## tetragonal Cu₄Pd₈La in I4/mmm
DFT (r2SCAN) results
electron occupation of the 5d subshell per lanthanum atom: 2.0
La 5d-band center vs. EF (occupied states): -2.91 eV
electron occupation of the 4f subshell per lanthanum atom: 0.2
La 4f-band center vs. EF (occupied states): -2.04 eV
electron occupation of the 4d subshell per palladium atom: 9.4
Pd 4d-band center vs. EF (occupied states): -2.44 eV

## orthorhombic Ni₁₂SiB₅ in Immm
DFT (r2SCAN) results
electron occupation of the 3d subshell per nickel atom: 8.8
Ni 3d-band center vs. EF (occupied states): -2.42 eV
electron occupation of the 3p subshell per silicon atom: 3.2
Si 3p-band center vs. EF (occupied states): -5.22 eV
electron occupation of the 2p subshell per boron atom: 2.7
B 2p-band center vs. EF (occupied states): -5.47 eV

## rhombohedral K₂PoO₆H₆ in R3̄
DFT (r2SCAN) results
electron occupation of the 3p subshell per potassium atom: 6.0
potassium 3p band centre (filled states only, valence band top at zero): -12.63 eV
electron occupation of the 6p subshell per polonium atom: 1.7
polonium 6p band centre (filled states only, valence band top at zero): -5.25 eV
electron occupation of the 2p subshell per oxygen atom: 5.0
oxygen 2p band centre (filled states only, valence band top at zero): -3.32 eV

## PbScO2F in P4mm
DFT (r2SCAN) results
electron occupation of the 2p subshell per oxygen atom: 5.0
oxygen 2p band centre (filled states only, valence band top at zero): -2.00 eV
electron occupation of the 2p subshell per fluorine atom: 5.6
fluorine 2p band centre (filled states only, valence band top at zero): -4.61 eV

## orthorhombic Zn₅Mg₇Y in Imm2
DFT (r2SCAN) results
electron occupation of the 4d subshell per yttrium atom: 3.0
Y 4d-band center vs. EF (occupied states): -1.50 eV
electron occupation of the 3d subshell per zinc atom: 10
Zn 3d-band center vs. EF (occupied states): -7.64 eV

## monoclinic Pd₂Mg₂Si in C2/c
DFT (r2SCAN) results
electron occupation of the 4d subshell per palladium atom: 9.5
Pd 4d-band center vs. EF (occupied states): -3.78 eV
electron occupation of the 3p subshell per silicon atom: 3.4
Si 3p-band center vs. EF (occupied states): -3.66 eV

## orthorhombic Ir₂MnCa₂ in Immm
DFT (r2SCAN) results
electron occupation of the 3d subshell per manganese atom: 5.5
Mn 3d-band center vs. EF (occupied states): -3.11 eV
electron occupation of the 5d subshell per iridium atom: 8.4
Ir 5d-band center vs. EF (occupied states): -2.49 eV

## Rb2Rh3Se4 in Fmmm
r²SCAN+rVV10 results
electron occupation of the 4p subshell per rubidium atom: 6.0
rubidium 4p band centre (filled states only, valence band top at zero): -11.34 eV
electron occupation of the 4d subshell per rhodium atom: 8.1
rhodium 4d band centre (filled states only, valence band top at zero): -2.24 eV
electron occupation of the 4p subshell per selenium atom: 4.5
selenium 4p band centre (filled states only, valence band top at zero): -3.41 eV

## tetragonal FeCs₄SbCl₁₂ in P4/mmm
r²SCAN+U+rVV10 results
electron occupation of the 5p subshell per cesium atom: 6.0
cesium 5p band centre (filled states only, valence band top at zero): -6.32 eV
electron occupation of the 3d subshell per iron atom: 5.8
iron 3d band centre (filled states only, valence band top at zero): -5.57 eV
electron occupation of the 5s subshell per antimony atom: 1.3
antimony 5s band centre (filled states only, valence band top at zero): -11.35 eV

## monoclinic Au₆PtPdBa₂ in C2/m
DFT (r2SCAN) results
electron occupation of the 5p subshell per barium atom: 6.0
Ba 5p-band center vs. EF (occupied states): -13.82 eV
electron occupation of the 4d subshell per palladium atom: 9.5
Pd 4d-band center vs. EF (occupied states): -2.35 eV
electron occupation of the 5d subshell per platinum atom: 9.3
Pt 5d-band center vs. EF (occupied states): -2.58 eV

## hexagonal Rh₆CaSiP₃ in P6̄m2
DFT (r2SCAN) results
electron occupation of the 4d subshell per rhodium atom: 8.3
Rh 4d-band center vs. EF (occupied states): -3.27 eV
electron occupation of the 3p subshell per silicon atom: 2.7
Si 3p-band center vs. EF (occupied states): -4.98 eV
electron occupation of the 3p subshell per phosphorus atom: 3.5
P 3p-band center vs. EF (occupied states): -5.03 eV

## monoclinic Ga₂Ca₃As₄ in C2/c
DFT (r2SCAN) results
electron occupation of the 4s subshell per gallium atom: 1.0
gallium 4s band centre (filled states only, valence band top at zero): -7.60 eV
electron occupation of the 4p subshell per gallium atom: 2.0
electron occupation of the 4s subshell per arsenic atom: 1.6
arsenic 4s band centre (filled states only, valence band top at zero): -10.69 eV
electron occupation of the 4p subshell per arsenic atom: 4.3